Simulation summary

Calculations on holes in MoO3 (Pna21) with HSE06 + spin-orbit coupling yield a Seebeck coefficient at 900 K and a carrier concentration of 1e+18 cm⁻³ of 873 μV/K, a Seebeck coefficient at 900 K and a carrier concentration of 1e+19 cm⁻³ of 675 μV/K, a Seebeck coefficient at 900 K and a carrier concentration of 1e+20 cm⁻³ of 476 μV/K and a Seebeck coefficient at 900 K and a carrier concentration of 1e+21 cm⁻³ of 277 μV/K. Calculations on conduction electrons in monoclinic Er(OH)₂Cl (P2₁/m) with HSE06 yield a Seebeck coefficient at 900 K and a carrier concentration of 1e+18 cm⁻³ of -644 μV/K, a Seebeck coefficient at 900 K and a carrier concentration of 1e+19 cm⁻³ of -447 μV/K, a Seebeck coefficient at 900 K and a carrier concentration of 1e+20 cm⁻³ of -255 μV/K and a Seebeck coefficient at 900 K and a carrier concentration of 1e+21 cm⁻³ of -100 μV/K. With r²SCAN + spin-orbit coupling, we obtain for conduction electrons in monoclinic Ca₂Ti₂SnO₈ (C2/m) a Seebeck coefficient at 900 K and a carrier concentration of 1e+18 cm⁻³ of -796 μV/K, a Seebeck coefficient at 900 K and a carrier concentration of 1e+19 cm⁻³ of -598 μV/K, a Seebeck coefficient at 900 K and a carrier concentration of 1e+20 cm⁻³ of -400 μV/K and a Seebeck coefficient at 900 K and a carrier concentration of 1e+21 cm⁻³ of -202 μV/K. With HSE06, we obtain for electrons in RbErO2 (R-3m) a Seebeck coefficient at 900 K and a carrier concentration of 1e+18 cm⁻³ of -671 μV/K, a Seebeck coefficient at 900 K and a carrier concentration of 1e+19 cm⁻³ of -473 μV/K, a Seebeck coefficient at 900 K and a carrier concentration of 1e+20 cm⁻³ of -279 μV/K and a Seebeck coefficient at 900 K and a carrier concentration of 1e+21 cm⁻³ of -114 μV/K. With r²SCAN + spin-orbit coupling, we obtain for conduction electrons in tetragonal rubidium tetraperoxoniobate (I4̄2m) a Seebeck coefficient at 900 K and a carrier concentration of 1e+18 cm⁻³ of -736 μV/K, a Seebeck coefficient at 900 K and a carrier concentration of 1e+19 cm⁻³ of -538 μV/K, a Seebeck coefficient at 900 K and a carrier concentration of 1e+20 cm⁻³ of -339 μV/K and a Seebeck coefficient at 900 K and a carrier concentration of 1e+21 cm⁻³ of -140 μV/K. Calculations on conduction electrons in monoclinic Ba₂LaTaO₆ (C2/m) with HSE06 + spin-orbit coupling yield a Seebeck coefficient at 900 K and a carrier concentration of 1e+18 cm⁻³ of -727 μV/K, a Seebeck coefficient at 900 K and a carrier concentration of 1e+19 cm⁻³ of -529 μV/K, a Seebeck coefficient at 900 K and a carrier concentration of 1e+20 cm⁻³ of -333 μV/K and a Seebeck coefficient at 900 K and a carrier concentration of 1e+21 cm⁻³ of -158 μV/K. Calculations on hole transport in monoclinic LiY₃Si₂O₈F₂ (C2/c) with r²SCAN + spin-orbit coupling (remark: The holes are so heavy that they may hop rather than move in bands, which the calculation assumes) yield a Seebeck coefficient at 900 K and a carrier concentration of 1e+18 cm⁻³ of 817 μV/K, a Seebeck coefficient at 900 K and a carrier concentration of 1e+19 cm⁻³ of 618 μV/K, a Seebeck coefficient at 900 K and a carrier concentration of 1e+20 cm⁻³ of 420 μV/K and a Seebeck coefficient at 900 K and a carrier concentration of 1e+21 cm⁻³ of 224 μV/K. Calculations on electrons in CaAu2GeSe4 (I222) with HSE06 + spin-orbit coupling yield a Seebeck coefficient at 900 K and a carrier concentration of 1e+18 cm⁻³ of -577 μV/K, a Seebeck coefficient at 900 K and a carrier concentration of 1e+19 cm⁻³ of -381 μV/K, a Seebeck coefficient at 900 K and a carrier concentration of 1e+20 cm⁻³ of -199 μV/K and a Seebeck coefficient at 900 K and a carrier concentration of 1e+21 cm⁻³ of -79 μV/K. With r²SCAN + spin-orbit coupling, we obtain for hole transport in monoclinic NaBS₂O₈ (P2/c) (remark: The holes are so heavy that they may hop rather than move in bands, which the calculation assumes) a Seebeck coefficient at 900 K and a carrier concentration of 1e+18 cm⁻³ of 807 μV/K, a Seebeck coefficient at 900 K and a carrier concentration of 1e+19 cm⁻³ of 608 μV/K, a Seebeck coefficient at 900 K and a carrier concentration of 1e+20 cm⁻³ of 410 μV/K and a Seebeck coefficient at 900 K and a carrier concentration of 1e+21 cm⁻³ of 216 μV/K. With HSE06 + spin-orbit coupling, we obtain for conduction electrons in rhombohedral Ba₃InRhO₆ (R3̄c) a Seebeck coefficient at 900 K and a carrier concentration of 1e+18 cm⁻³ of -544 μV/K, a Seebeck coefficient at 900 K and a carrier concentration of 1e+19 cm⁻³ of -348 μV/K, a Seebeck coefficient at 900 K and a carrier concentration of 1e+20 cm⁻³ of -167 μV/K and a Seebeck coefficient at 900 K and a carrier concentration of 1e+21 cm⁻³ of -35 μV/K. Calculations on conduction electrons in orthorhombic La₃NbO₇ (Cmcm) with HSE06 + spin-orbit coupling yield a Seebeck coefficient at 900 K and a carrier concentration of 1e+18 cm⁻³ of -761 μV/K, a Seebeck coefficient at 900 K and a carrier concentration of 1e+19 cm⁻³ of -563 μV/K, a Seebeck coefficient at 900 K and a carrier concentration of 1e+20 cm⁻³ of -364 μV/K and a Seebeck coefficient at 900 K and a carrier concentration of 1e+21 cm⁻³ of -165 μV/K. Calculations on hole transport in monoclinic PZT 80/20 (Cm) with r²SCAN + spin-orbit coupling yield a Seebeck coefficient at 900 K and a carrier concentration of 1e+18 cm⁻³ of 716 μV/K, a Seebeck coefficient at 900 K and a carrier concentration of 1e+19 cm⁻³ of 518 μV/K, a Seebeck coefficient at 900 K and a carrier concentration of 1e+20 cm⁻³ of 324 μV/K and a Seebeck coefficient at 900 K and a carrier concentration of 1e+21 cm⁻³ of 150 μV/K. With HSE06 + spin-orbit coupling, we obtain for hole transport in bulk Janus 3R-molybdenum sulfide selenide a Seebeck coefficient at 900 K and a carrier concentration of 1e+18 cm⁻³ of 603 μV/K, a Seebeck coefficient at 900 K and a carrier concentration of 1e+19 cm⁻³ of 408 μV/K, a Seebeck coefficient at 900 K and a carrier concentration of 1e+20 cm⁻³ of 219 μV/K and a Seebeck coefficient at 900 K and a carrier concentration of 1e+21 cm⁻³ of 89 μV/K. Calculations on hole transport in cesium silver indium chloride double perovskite (Fm3̄m) with HSE06 + spin-orbit coupling yield a Seebeck coefficient at 900 K and a carrier concentration of 1e+18 cm⁻³ of 735 μV/K, a Seebeck coefficient at 900 K and a carrier concentration of 1e+19 cm⁻³ of 537 μV/K, a Seebeck coefficient at 900 K and a carrier concentration of 1e+20 cm⁻³ of 338 μV/K and a Seebeck coefficient at 900 K and a carrier concentration of 1e+21 cm⁻³ of 138 μV/K. With r²SCAN + spin-orbit coupling, we obtain for hole transport in Ruddlesden-Popper barium orthoplumbate a Seebeck coefficient at 900 K and a carrier concentration of 1e+18 cm⁻³ of 844 μV/K, a Seebeck coefficient at 900 K and a carrier concentration of 1e+19 cm⁻³ of 646 μV/K, a Seebeck coefficient at 900 K and a carrier concentration of 1e+20 cm⁻³ of 447 μV/K and a Seebeck coefficient at 900 K and a carrier concentration of 1e+21 cm⁻³ of 248 μV/K. With HSE06, we obtain for conduction electrons in hexagonal PrAuGe (P6₃mc) a Seebeck coefficient at 900 K and a carrier concentration of 1e+18 cm⁻³ of -13 μV/K, a Seebeck coefficient at 900 K and a carrier concentration of 1e+19 cm⁻³ of -13 μV/K, a Seebeck coefficient at 900 K and a carrier concentration of 1e+20 cm⁻³ of -15 μV/K and a Seebeck coefficient at 900 K and a carrier concentration of 1e+21 cm⁻³ of -34 μV/K. With HSE06 + spin-orbit coupling, we obtain for hole transport in orthorhombic BaSr₂As₄ (Fdd2) a Seebeck coefficient at 900 K and a carrier concentration of 1e+18 cm⁻³ of 497 μV/K, a Seebeck coefficient at 900 K and a carrier concentration of 1e+19 cm⁻³ of 547 μV/K, a Seebeck coefficient at 900 K and a carrier concentration of 1e+20 cm⁻³ of 352 μV/K and a Seebeck coefficient at 900 K and a carrier concentration of 1e+21 cm⁻³ of 158 μV/K. With HSE06 + spin-orbit coupling, we obtain for holes in La2O2(CO3) (C2/c) a Seebeck coefficient at 900 K and a carrier concentration of 1e+18 cm⁻³ of 759 μV/K, a Seebeck coefficient at 900 K and a carrier concentration of 1e+19 cm⁻³ of 560 μV/K, a Seebeck coefficient at 900 K and a carrier concentration of 1e+20 cm⁻³ of 362 μV/K and a Seebeck coefficient at 900 K and a carrier concentration of 1e+21 cm⁻³ of 162 μV/K. Calculations on electrons in Bi6GeSe10 (R-3m) with HSE06 + spin-orbit coupling yield a Seebeck coefficient at 900 K and a carrier concentration of 1e+19 cm⁻³ of -162 μV/K and a Seebeck coefficient at 900 K and a carrier concentration of 1e+20 cm⁻³ of -113 μV/K. Calculations on electrons in ZnSnAsP (I212121) with HSE06 + spin-orbit coupling yield a Seebeck coefficient at 900 K and a carrier concentration of 1e+18 cm⁻³ of -385 μV/K, a Seebeck coefficient at 900 K and a carrier concentration of 1e+19 cm⁻³ of -229 μV/K and a Seebeck coefficient at 900 K and a carrier concentration of 1e+20 cm⁻³ of -182 μV/K. With r²SCAN + spin-orbit coupling, we obtain for hole transport in monoclinic LaScGe₂O₇ (C2) a Seebeck coefficient at 900 K and a carrier concentration of 1e+18 cm⁻³ of 819 μV/K, a Seebeck coefficient at 900 K and a carrier concentration of 1e+19 cm⁻³ of 620 μV/K, a Seebeck coefficient at 900 K and a carrier concentration of 1e+20 cm⁻³ of 422 μV/K and a Seebeck coefficient at 900 K and a carrier concentration of 1e+21 cm⁻³ of 226 μV/K. Calculations on hole transport in cubic calcium scandate (Fd3̄m) with r²SCAN + spin-orbit coupling yield a Seebeck coefficient at 900 K and a carrier concentration of 1e+18 cm⁻³ of 857 μV/K, a Seebeck coefficient at 900 K and a carrier concentration of 1e+19 cm⁻³ of 659 μV/K, a Seebeck coefficient at 900 K and a carrier concentration of 1e+20 cm⁻³ of 460 μV/K and a Seebeck coefficient at 900 K and a carrier concentration of 1e+21 cm⁻³ of 262 μV/K. With HSE06 + spin-orbit coupling, we obtain for hole transport in monoclinic cesium hydrogen sulfate (remark: The holes are so heavy that they may hop rather than move in bands, which the calculation assumes) a Seebeck coefficient at 900 K and a carrier concentration of 1e+18 cm⁻³ of 854 μV/K, a Seebeck coefficient at 900 K and a carrier concentration of 1e+19 cm⁻³ of 656 μV/K, a Seebeck coefficient at 900 K and a carrier concentration of 1e+20 cm⁻³ of 457 μV/K and a Seebeck coefficient at 900 K and a carrier concentration of 1e+21 cm⁻³ of 256 μV/K. Calculations on conduction electrons in orthorhombic KLi₂BO₃ (Pnma) with HSE06 + spin-orbit coupling yield a Seebeck coefficient at 900 K and a carrier concentration of 1e+18 cm⁻³ of -566 μV/K, a Seebeck coefficient at 900 K and a carrier concentration of 1e+19 cm⁻³ of -369 μV/K and a Seebeck coefficient at 900 K and a carrier concentration of 1e+20 cm⁻³ of -182 μV/K.